Computed values

Compound; Space group; Functional; Result
Nb2MgO6; No. 136; MACE-MPA-0 (machine-learned potential); unit cell volume (Z = 2) 214.3 Å³
GaAuSTe; No. 24; rev-vdW-DF2; "unit cell volume 414.7 Å³; number of formula units Z 4"
Hf; P6/mmm; r2SCAN; unit cell volume (3 atoms) 66.18 Å³
In2CdGeSb4; No. 121; r2SCAN; unit cell volume (Z = 2) 534.5 Å³
K2BrCl5; R-3m; r2SCAN+rVV10; "unit cell volume (hexagonal axes) 643.4 Å³; number of atoms in the cell 24"
Zr2HfC2; No. 166; PET-MAD-S 1.6 (machine-learned potential); unit cell volume (hexagonal axes, Z = 3) 233.6 Å³
Ru3NbY2; No. 65; r2SCAN; unit cell volume (12 atoms) 219.2 Å³
In6Ga2P6AsSb; Cm; AM05; "unit cell volume 830.1 Å³; number of atoms in the cell 32"
chalcopyrite GaAgTe2; -; HSEsol; "unit cell volume 475.4 Å³; number of atoms in the cell 16"
Ti2Co; No. 225; r2SCAN; "unit cell volume 191.9 Å³; number of formula units Z 4"
SrRbSb; No. 129; r2SCAN; unit cell volume (6 atoms) 276.4 Å³
Al2NiRu; No. 123; PBEsol; unit cell volume (4 atoms) 50.13 Å³